Formula & Symmetry & Theory & Result \\
\hline
BaLaO2 & Pm & r2SCAN & unit-cell volume (80 atoms) 1808 Å³; volume per atom 22.60 Å³ \\
Cr1 O6 Ta1 Ti1 & P4$_2$nm & r2SCAN+U & unit cell volume (18 atoms) 193.1 Å³; volume per atom 10.73 Å³ \\
Be3 Hg1 Te4 & P$\bar{4}$3m & r2SCAN+rVV10 & unit cell volume (8 atoms) 202.2 Å³ \\
Al1 Mo2 V3 & P4/mmm & HSE06 & unit-cell volume 84.92 Å³; number of atoms in the cell 6; volume per atom 14.15 Å³ \\
Ga3 Ru2 Y1 & P6/mmm & LDA & conventional cell volume 97.58 Å³; number of atoms in the cell 6 \\
Fe3 La2 Ru3 Si4 & P2/m & PET-OMat-S (machine-learned potential) & conventional cell volume 191.1 Å³; number of formula units Z 1 \\
Ge1 Te1 & P4$_2$/ncm & r2SCAN & unit cell volume (Z = 16) 972.5 Å³ \\
Al2 As1 Ga1 N4 & P$\bar{4}$2m & LDA & volume of the unit cell 92.70 Å³; number of atoms in the cell 8; volume per atom 11.59 Å³ \\